{"compound": "ZnTe (zinc telluride)", "space_group": "F4̄3m", "system": "diffusion of interstitial chlorine, zinc-blende, charge state +1", "method": "r²SCAN", "remark": "The final single points moved r2SCAN's barrier by -0.15 eV, so it depends on the k-points, or on which electronic state a run finds", "migration barrier (in all three dimensions) [eV]": 0.57}
{"compound": "InGaZnO4", "space_group": "P2/m", "system": "Ag migration by the interstitial mechanism, ordered crystalline, charge +1", "method": "HSE06", "migration barrier (along [0 1 0]) [eV]": 0.37}
{"compound": "Al₂O₃ (alumina)", "space_group": "C2/m", "system": "diffusion of interstitial cobalt, θ-phase, charge state 0, unpaired electrons: 1", "method": "HSE06", "migration barrier (along [0 1 0]) [eV]": 0.03}
{"compound": "Si₃N₄ (silicon nitride)", "space_group": "P6₃/m", "system": "diffusion of interstitial hydrogen, β-phase, charge state +1", "method": "HSE06", "migration barrier (along [0 0 1]) [eV]": 1.24}
{"compound": "M'-yttrium tantalate", "system": "oxygen vacancy (Va_O) diffusion, ion charge: -2, path: the easiest", "method": "HSE06 on a learned potential's paths", "migration barrier [eV]": 1.04}
{"compound": "HfO₂ (hafnium oxide)", "system": "diffusion of interstitial vanadium, polar orthorhombic, charge state +2, unpaired electrons: 3", "method": "RPA+ on HSE06's orbitals", "remark": "r2SCAN's barrier changed by +0.32 eV from the smaller supercell to the larger, so it may not be converged in the cell's size; this method missed its lab check", "migration barrier (along [0 0 1]) [eV]": 3.00}
{"compound": "GaAs (gallium arsenide)", "system": "diffusion of interstitial zirconium, zinc-blende, charge state +1, unpaired electrons: 3", "method": "RPA+ on r²SCAN's orbitals", "remark": "If the spin changes on the way, to 1 unpaired electrons, the barrier in r2SCAN could be as low as 1.26 eV", "migration barrier (in all three dimensions) [eV]": 2.16}
{"compound": "SnO₂ (tin dioxide)", "system": "Va_Sn-mediated Sc_Sn diffusion, rutile, charge state -5", "method": "RPA+ on HSE06's orbitals", "remark": "r2SCAN's barrier changed by -0.33 eV from the smaller supercell to the larger, so it may not be converged in the cell's size; The guest and the vacancy have formal charges of one sign, so they may repel, and be kept together only by the definition; r2SCAN's value in the smaller cell, where this and the later corrections are taken, differs from the larger cell's by 0.34 eV; this method missed its lab check", "migration barrier (in all three dimensions) [eV]": 2.63}
{"compound": "MgO (magnesium oxide)", "system": "diffusion of interstitial sulfur, rock-salt, charge state 0", "method": "RPA+ on r²SCAN's orbitals", "remark": "this method missed its lab check", "migration barrier (in all three dimensions) [eV]": 1.21}
{"compound": "Ga₂O₃ (gallium oxide)", "space_group": "C2/m", "system": "diffusion of interstitial germanium, β-phase, charge state +2", "method": "r²SCAN", "migration barrier (along [0 1 0]) [eV]": 0.80, "upper bound on the migration barrier (within the (1 0 0) plane) [eV]": 1.85, "upper bound on the migration barrier (in all three dimensions) [eV]": 1.95}
{"compound": "AlN", "system": "Y migration by the vacancy mechanism, wurtzite, on Al's site, paired with a vacancy of Al, charge -3", "method": "RPA+ on HSE06's orbitals", "remark": "this method missed its lab check", "migration barrier (within the (0 0 1) plane) [eV]": 2.85}
{"compound": "CaF₂ (calcium fluoride)", "space_group": "Fm3̄m", "system": "diffusion of interstitial palladium, fluorite-type, charge state +2, unpaired electrons: 2", "method": "r²SCAN", "remark": "r2SCAN's barrier changed by -0.37 eV from the smaller supercell to the larger, so it may not be converged in the cell's size", "migration barrier (in all three dimensions) [eV]": 2.40}
{"compound": "BN", "system": "Fe migration by the interstitial mechanism, hexagonal, charge +1, unpaired electrons: 3", "method": "HSE06", "remark": "this method missed its lab check", "migration barrier (within the (0 0 1) plane) [eV]": 0.46}
{"compound": "SnO", "system": "Na migration by the interstitial mechanism, tetragonal, charge +1", "method": "HSE06", "remark": "this method missed its lab check", "migration barrier (within the (0 0 1) plane) [eV]": 0.51}
{"compound": "SiGe", "space_group": "F-43m", "system": "Ag migration by the interstitial mechanism, ordered zinc-blende, charge +1", "method": "r²SCAN", "migration barrier (in all three dimensions) [eV]": 0.40}
{"compound": "Ni₄LuAs₂", "space_group": "P4₂/mnm", "system": "diffusion of interstitial nickel, path: the easiest", "method": "r²SCAN on a learned potential's paths", "migration barrier [eV]": 0.98}